First-principles data

With r2SCAN, we obtain for Cr3WTi2C6 in C2/m a mean distance between the chromium site and the 6 closest atoms of 2.108 angstrom.

Calculations on rhombohedral Rb3Sc(OH)6 in R-3c with HSE06 yield a computed bandgap energy of 5.5 eV.

Calculations on tetragonal Ti2NiIr9 in P4/mmm with r2SCAN yield a λ_dip (reflectance) of 610 nm and a reflectance R(λ_dip) of 62 %.

Calculations on tetragonal HfZrMnRh in P4mm with r2SCAN yield an average net Bader charge per Hf atom of 1.36 e, an average net Bader charge per Zr atom of 1.36 e, an average net Bader charge per Mn atom of -1.16 e and an average net Bader charge per Rh atom of -1.56 e.

With r²SCAN+rVV10, we obtain for Fm-3m Cu(111) on P-3m1 Ho2O2Se(0001) a shortest nearest-neighbor distance across the interface of 2.10 angstrom and an interface dipole potential of 1.35 eV.

With r2SCAN, we obtain for V5Cr4Mn in P4/mmm a volume dependence of the magnetic moment, ∂ln m/∂ln V of 3.76 and a bulk modulus of 124 GPa.

With PBEsol, we obtain for B3 ZnO (uniaxial strain ∥ [110]: -2.4%, transverse dimensions constant) a lowest optical phonon frequency at Γ (imaginary shown as negative) of 398.1 1/cm.

With r²SCAN with spin–orbit coupling, we obtain for tetragonal Li2TlHgF8 in I-4m2 an orbital moment μL of Hg for spins parallel to the c axis of 0.242 μB and a Hg orbital magnetic moment (spin quantization axis along [1 −1 0]) of 0.090 μB.

With r²SCAN+rVV10, we obtain for In4GeSb2Te in I-42m (at 300 K) a lattice thermal conductivity (kL) of 6.1 W/m·K, a monoisotopic lattice thermal conductivity of 6.1 W/m·K, a phonon thermal conductivity for a grain size of 100 nm of 2.9 W/m·K, a thermal diffusivity of the lattice of 5.1 mm²/s, a constant-volume heat capacity of 1.20 MJ/(m³ K) and an anharmonic linewidth/frequency (heat-capacity-weighted, %) of 1.5.

With r²SCAN+rVV10, we obtain for orthorhombic Bi2GeO5(110) with a hexagonal Ru(10-10) overlayer a shortest nearest-neighbor distance across the interface of 2.05 angstrom and an interface dipole potential of 1.50 eV.

With r2SCAN, we obtain for triclinic Ag3V4O12 in P1 a 44 component of the elastic stiffness tensor in Voigt notation of 24.9 GPa, a 55 component of the elastic stiffness tensor in Voigt notation of 25.2 GPa, a 66 component of the elastic stiffness tensor in Voigt notation of 13.7 GPa, a 14 component of the elastic stiffness tensor in Voigt notation of -19.7 GPa, a 15 component of the elastic stiffness tensor in Voigt notation of 8.7 GPa and a 16 component of the elastic stiffness tensor in Voigt notation of -9.1 GPa.

With r2SCAN, we obtain for monoclinic Ba2LiMgAu4Zn4 in C2/m an E_f of -0.5 eV/atom.